First-principles data

Task: estimate the DFT (r2SCAN) result for MoGa4Cd3O12 in #206.
Answer: calculated Kane energy at the minimum direct band gap 0.00 eV

Q: What does r2SCAN+rVV10 give for ZnP2S3 in P3?
A: The calculated Kane energy at the minimum direct band gap is 0.01 eV.

Task: estimate the DFT (r2SCAN) result for NaAs in P21/c (gap: G0W0, wavelength: 589, thickness: 100).
Answer: calculated Kane energy at the minimum direct band gap 0.78 eV

Task: estimate the r2SCAN+rVV10 result for Be3AsP in #24.
Answer: calculated Kane energy at the minimum direct band gap 0.04 eV

Q: What does DFT (r2SCAN) give for GaNaCs2P2 in #72 (gap: HSE06, wavelength: 589, thickness: 500)?
A: The calculated Kane energy at the minimum direct band gap is 0.00 eV.

Task: estimate the r2SCAN+rVV10 result for Ba5Te4I6 in #85.
Answer: calculated Kane energy at the minimum direct band gap 3.20 eV

Q: What does DFT (r2SCAN) give for Ba2HfTiO6 in Fm-3m?
A: The calculated Kane energy at the minimum direct band gap is 0.00 eV.

Task: estimate the r2SCAN+rVV10 result for BaCu2S2 in I4/mmm.
Answer: calculated Kane energy at the minimum direct band gap 1.57 eV

Task: estimate the r2SCAN+D4 result for Au4BrCl3 in #25 (gap: HSE06, wavelength: 589, thickness: 500).
Answer: calculated Kane energy at the minimum direct band gap 0.00 eV

Task: estimate the r2SCAN+rVV10 result for La2CaGeCl4 in #166.
Answer: calculated Kane energy at the minimum direct band gap 1.06 eV

Q: What does r2SCAN+rVV10 give for Ta3Li11O9F4 in #8?
A: The calculated Kane energy at the minimum direct band gap is 0.03 eV.

Task: estimate the r2SCAN+rVV10 result for Pd3K2Te4 in #166 (gap: HSE06, wavelength: 589, thickness: 500).
Answer: calculated Kane energy at the minimum direct band gap 0.00 eV

Task: estimate the DFT (r2SCAN) result for zinc diselenite (ZnSe2O5) in #60.
Answer: calculated Kane energy at the minimum direct band gap 0.00 eV

Q: What does DFT (r2SCAN) give for TaK3Se4 in #217?
A: The calculated Kane energy at the minimum direct band gap is 1.48 eV.

Task: estimate the r2SCAN+rVV10 result for InSb2S4Cl in #12.
Answer: calculated Kane energy at the minimum direct band gap 0.06 eV

Task: estimate the r2SCAN+rVV10 result for BaNa2Rb2P2 in #11.
Answer: calculated Kane energy at the minimum direct band gap 2.99 eV